Calculations on a-Ge-Se-Te (38 at.% Se and 14 at.% Te, balance Ge) with r2SCAN+rVV10 (remark: a learned potential made the glass; this method failed its lab check; its conductivities tend to be low) yield an Allen–Feldman κ at 100 K of 0.167 W/mK, an Allen–Feldman κ at 150 K of 0.178 W/mK, an Allen–Feldman κ at 200 K of 0.182 W/mK, an Allen–Feldman κ at 250 K of 0.184 W/mK, an Allen–Feldman κ at 400 K of 0.187 W/mK and an Allen–Feldman κ at 500 K of 0.188 W/mK.

Calculations on amorphous Si55C45 at 2.680 g/cm³ with r2SCAN+rVV10 (remark: a learned potential made the glass; this method failed its lab check; its conductivities tend to be low) yield an Allen–Feldman κ at 600 K of 1.41 W/mK.

Calculations on amorphous H46Si30N14O10 at 1.978 g/cm³ with r2SCAN+rVV10 (remark: a learned potential made the glass; this method failed its lab check; its conductivities tend to be low) yield an Allen–Feldman κ at 600 K of 0.692 W/mK.

With r2SCAN+rVV10, we obtain for a-Se-Sb (8 at.% Sb, balance Se) (remark: a learned potential made the glass; this method failed its lab check; its conductivities tend to be low) an Allen–Feldman κ at 100 K of 0.121 W/mK, an Allen–Feldman κ at 150 K of 0.126 W/mK, an Allen–Feldman κ at 200 K of 0.129 W/mK, an Allen–Feldman κ at 250 K of 0.130 W/mK, an Allen–Feldman κ at 400 K of 0.131 W/mK and an Allen–Feldman κ at 500 K of 0.131 W/mK.

With r2SCAN+rVV10, we obtain for amorphous As15Se51Te34 (remark: a learned potential made the glass; this method failed its lab check; its conductivities tend to be low) an Allen–Feldman κ at 600 K of 0.140 W/mK.

Calculations on amorphous Ge42As24Se34 with r2SCAN+rVV10 (remark: a learned potential made the glass; this method failed its lab check; its conductivities tend to be low) yield an Allen–Feldman κ at 100 K of 0.185 W/mK, an Allen–Feldman κ at 150 K of 0.200 W/mK, an Allen–Feldman κ at 200 K of 0.206 W/mK, an Allen–Feldman κ at 250 K of 0.209 W/mK, an Allen–Feldman κ at 400 K of 0.212 W/mK and an Allen–Feldman κ at 500 K of 0.213 W/mK.

With r2SCAN+rVV10, we obtain for amorphous Al76La16Ti8 oxide (remark: a learned potential made the glass; this method failed its lab check; its conductivities tend to be low) an Allen–Feldman κ at 600 K of 1.39 W/mK.

Calculations on a-SiON (36 at.% Si, 48 at.% O and 16 at.% N) with r2SCAN+rVV10 (remark: a learned potential made the glass; the cells have voids; this method failed its lab check; its conductivities tend to be low) yield an Allen–Feldman κ at 100 K of 0.419 W/mK, an Allen–Feldman κ at 150 K of 0.616 W/mK, an Allen–Feldman κ at 200 K of 0.759 W/mK, an Allen–Feldman κ at 250 K of 0.866 W/mK, an Allen–Feldman κ at 400 K of 1.06 W/mK and an Allen–Feldman κ at 500 K of 1.13 W/mK.